First-principles data

According to DFT (r2SCAN), Hg₂Sr (Imma) has a quadrupole asymmetry parameter for strontium of 0.95, an abs(CQ) for Sr of 1.48 MHz and a highest nuclear quadrupole resonance frequency of strontium of 0.228 MHz.
At the r2SCAN+rVV10 level, C₂₀H₁₅Br₂NO (P-1) shows an oxygen electric field gradient (Vzz) of -14.4 ×10²¹ V/m², a quadrupole asymmetry parameter for oxygen of 0.23, an abs(CQ) for O of 8.93 MHz, a highest nuclear quadrupole resonance frequency of oxygen of 2.65 MHz, a nitrogen electric field gradient (Vzz) of 5.52 ×10²¹ V/m² and a quadrupole asymmetry parameter for nitrogen of 0.99.
According to DFT (PBEsol), BaCu₂Ga₂Y (P-3m1) has a volume of 22.0 Å³ per atom.
At the r2SCAN with HSE06 band edges level, a silicon substitutional on nitrogen in K₃N₁₁P₆ (P4₁32) (Wyckoff position 12d at (0.12, 0.2, 0.45)) shows a full width at half maximum of the emission band at 300 K for hole capture at charge -1 of 0.61 eV.
According to hybrid DFT (HSE06), AsGa₄N₂Sb (P3m1) (remark: without LO-TO splitting) has a highest phonon wavenumber at q = 0 (without LO–TO splitting) of 698 cm-1.
According to DFT (r2SCAN), PVZr (I4/mmm) has a lowest Γ-point phonon frequency excluding acoustic modes (imaginary reported as negative) of 147.6 cm-1.
According to DFT (r2SCAN), Mg2LaYNi4Ga4 (C2/m) has a volume of 17.3 Å³ per atom.
At the DFT (r2SCAN) level, Ba₂In₄MgZn₃ (P-4m2) shows a Drude plasma energy ħΩ_p of 4.86 eV, an rms band velocity at the Fermi level of 7.56 ×10⁵ m/s, an electrical resistivity times electron MFP of 16.3 ×10⁻¹⁶ Ω m², a plasma frequency along the direction where it is lowest of 4.60 eV, a largest principal plasma frequency of 4.99 eV and a ρλ product along the best axis of 15.0 ×10⁻¹⁶ Ω m².
According to DFT (r2SCAN), orthorhombic ZnSiN2 (Pna21) has an αe of 0.740, an electron-polaron binding energy Eb of 69 meV, a m*_pol (electron) of 0.39 mₑ, a hole polaron coupling constant (Froehlich alpha) of 1.75 and a hole polaron binding energy of 167 meV.
At the DFT (PBEsol) level, Al₄As₃Ga₂N₃ (Cm) (under uniaxial strain of -1% in the [010] direction) shows a volume of 15.9 Å³ per atom.
According to DFT (r2SCAN), the (001) surface of Ho3Al2 (P42/mnm) (ending in 2 Ho over Al and, on the other side, ending in Al over Ho) has a mean E_surf of 1.24 J/m² and a directionally averaged mean tensile surface stress f of 1.0 N/m.
At the r2SCAN+U shifted to the HSE06 gap level, KNa2CeI6 (R3) shows an E_onset (direct absorption, α = 1/μm) of 4.91 eV, a calculated onset–gap separation (E_onset − E_gap) of 0.60 eV, an E_onset (direct absorption, α = 10/μm) of 5.82 eV, an absorption coefficient at 589 nm from direct transitions of 0.00 per μm and an ideal PCE at 0.5 μm absorber thickness (direct transitions only) of 0.0 %.
At the optPBE-vdW level, HLuOSe(100) (P2₁/m) (15.2-Å-thick slab) (remark: doubtful: it includes the strain energy of another functional's geometry) shows a surface energy per unit area of 0.58 J/m².
According to r2SCAN+rVV10, the YAg(100)/In₂S₃(001) interface (remark: this method failed a lab check: work of separation) has an interface separation energy of 3.08 J/m².
At the DFT (r2SCAN) level, LaZn10Al2 (Fmmm) shows a B0 of 87 GPa.
At the r2SCAN+rVV10 level, KS₂Sb (C2/c) shows a volume of 28.6 Å³ per atom.